Simulation summary

Crystal	Space group	System	Functional	Remark	Result
GeBi2Te4 on PtSTe	-	-	HSE06 with r²SCAN's spin-orbit shift	-	theoretical E$_g$(PtSTe) 1.23 eV
Cs2Ba2O3	P21/c	-	r2SCAN	-	G-modulus 8 GPa; E 23 GPa
ScMoO4	P-1	-	r2SCAN	-	density 4.95 g cm⁻³; cohesive energy E$_c$ 6.31 eV/atom
ZnHf$_4$P	I422	-	r2SCAN	-	unscreened intraband plasma energy 3.05 eV; lowest principal unscreened plasma frequency 2.83 eV; energy of the lowest-lying plasmon 18.51 eV; absorptance averaged over the solar spectrum in the opaque limit 46 %; luminous transmittance T$_{lum}$ for a 10 nm thin film 31 %; spectral width of the hyperbolic regime 0.00 eV
Ga$_2$InN$_3$	Cmc2$_1$	vanadium-on-gallium substitution	r²SCAN with HSE06 band edges	further charges may be stable	unpaired electron number in the q = +2 state 0.00; unpaired electron number in the q = +1 state 1; unpaired electron number in the q = 0 state 2
Ru$_2$Gd$_2$O$_7$	Fd-3m	-	r2SCAN	-	arithmetic mean of the phonon frequencies 340 cm-1; Debye temperature θ$_D$ from the average phonon frequency 653 K; width of the largest phonon bandgap 0 cm-1; E$_{ZPE}$ 63.3 meV per atom; specific heat at constant volume at 298 K 0.341 J g⁻¹ K⁻¹
Sr2ZnWO6	I4/m	holes	r²SCAN+SOC	-	Seebeck coefficient S at T = 300 K and doping concentration 1e+18 cm⁻³ 679 μV/K; Seebeck coefficient S at T = 300 K and doping concentration 1e+19 cm⁻³ 482 μV/K; Seebeck coefficient S at T = 300 K and doping concentration 1e+20 cm⁻³ 293 μV/K; Seebeck coefficient S at T = 300 K and doping concentration 1e+21 cm⁻³ 135 μV/K
MoNiSr$_2$O$_6$	P2$_1$/c	-	r²SCAN+U	-	magnetic moment per atom 0.00 μB per atom